barium palladium oxide (BaPdO3) (C2/m) by r²SCAN → cell volume 856.2 Å³, number of formula units Z 12
rubidium gold sulfide (RbAuS2) (P4/mbm) by WC → unit cell volume (8 atoms) 204.1 Å³
ordered SnPbS0.5SeTe0.5 (Pmm2) by PET-OMat-S (machine-learned potential) → cell volume V (8 atoms) 243.8 Å³
K2Mg(CO3)2 (R-3m) by rVV10 → unit cell volume (hexagonal axes) 399.3 Å³, number of atoms in the cell 33
Mn4FeGe3N8 (P-4) by r²SCAN → unit cell volume 184.8 Å³, number of atoms in the cell 16
LuHfNO2 (Pmma) by r²SCAN → unit-cell volume 133.4 Å³, number of atoms in the cell 10, volume per atom 13.34 Å³
RbScO2 (P63/mmc) by r²SCAN → volume of the conventional unit cell 117.0 Å³, number of formula units Z 2, volume per atom 14.62 Å³
tantalum niobium oxide (TaNbO5) (Pmm2) by CHGNet 0.3.0+D3(BJ) (machine-learned potential) → cell volume V (14 atoms) 198.4 Å³
6H-ZnS by PET-OMat-S (machine-learned potential) → volume of the conventional unit cell (Z = 6) 242.5 Å³
Fe-Rh-Zn compound Fe4Rh5Zn (P4/mmm) by r2SCAN+rVV10 → cell volume V 132.5 Å³, number of atoms in the cell 10
rubidium manganese hydride (RbMnH3) (Pm-3m) by SevenNet-0 (machine-learned potential) → volume of the unit cell (5 atoms) 63.46 Å³
In2Al3NAs4 (R3m) by GGA-PBEsol → unit-cell volume (hexagonal axes, 30 atoms) 666.7 Å³
cadmium titanium nitride (CdTi4N3) (P6_3/mmc) by r²SCAN → unit cell volume 188.8 Å³, number of atoms in the cell 16
orthorhombic In2W3O12 by r2SCAN+D3(BJ) → cell volume V (Z = 4) 1245 Å³
Hf2Te5Se (Pm) by rVV10 → unit cell volume 231.7 Å³, number of atoms in the cell 8
LaTiNi2Ge2 (P-3m1) by MS0 → unit cell volume 102.2 Å³, number of atoms in the cell 6
cesium chromium tin chloride (Cs2CrSnCl6) (Fm-3m) by GGA-PBE → cell volume V 1216 Å³, number of atoms in the cell 40, volume per atom 30.41 Å³
Zr3RhNi2Ga3 (P-62m) by r2SCAN+rVV10 → volume of the unit cell 143.1 Å³, number of atoms in the cell 9
HoNiAl2 (Cmcm) by r²SCAN → volume of the unit cell 278.1 Å³, number of formula units Z 4
Cs2VO4H (Cmc2_1) by r²SCAN → conventional cell volume (32 atoms) 688.0 Å³
cerium nickel zinc silicide (Ce2Ni3ZnSi4) (P-4m2) by r²SCAN → volume of the unit cell 157.5 Å³, number of formula units Z 1
SrFe2O4 (P21/c) by r²SCAN → volume of the unit cell 785.7 Å³, number of atoms in the cell 56, volume per atom 14.03 Å³
BaMnNH (P4/nmm) by r²SCAN → unit cell volume 125.0 Å³, number of atoms in the cell 8
GeBi2Se4 (R3m) by r2SCAN+rVV10 → volume of the conventional unit cell (hexagonal axes) 583.0 Å³, number of atoms in the cell 21, volume per atom 27.76 Å³
C15 ErPt2 by r²SCAN → cell volume (24 atoms) 439.0 Å³
lithium vanadium oxide (Li2V4O9) (P4/n) by r2SCAN+U+rVV10 → volume of the unit cell 458.4 Å³, number of atoms in the cell 30, volume per atom 15.28 Å³
In2AlGa5P6As2 (Pm) by PET-MAD-S 1.6 (machine-learned potential) → unit-cell volume 356.1 Å³, number of formula units Z 1, volume per atom 22.25 Å³
Ta-Nb-Mo compound Ta3Nb2Mo (Cmmm) by r²SCAN → unit cell volume (12 atoms) 210.5 Å³
MgCu2-type SrAl2 (Fd-3m) by revTPSS → cell volume 556.7 Å³, number of atoms in the cell 24
ScMg (P4/nmm) by r²SCAN → cell volume V 94.88 Å³, number of formula units Z 2
lithium arsenide (Li3As) (P6_3/mmc) by r²SCAN → unit cell volume (8 atoms) 129.1 Å³, volume per atom 16.14 Å³
Nb-V-Pd compound NbV2Pd3 (P4/mmm) by SCAN → unit cell volume 86.50 Å³, number of atoms in the cell 6